| Compound | Space group | Method | Remark | Result |
|---|---|---|---|---|
| W3Ti2Si4 | C2/m | PBEsol | - | volume of the unit cell (18 atoms) 257.7 Å³; volume per atom 14.32 Å³ |
| cubic Cs3Sb | Fm-3m | LAK | - | volume of the unit cell (Z = 4) 807.5 Å³; volume per atom 50.47 Å³ |
| InGaN2 | Pmc21 | r2SCAN | - | volume of the unit cell 106.7 Å³; number of atoms in the cell 8 |
| τ-manganese aluminum | P4/mmm | HSE06 | doubtful | volume of the unit cell (Z = 1) 30.45 Å³; volume per atom 15.22 Å³ |